Computed values

## Th2Pd [I4/mcm, tetragonal]
DFT-r2SCAN results
superconducting temperature at other mu star (0.10): 2.6 K
superconducting temperature at other mu star (0.16): 1.2 K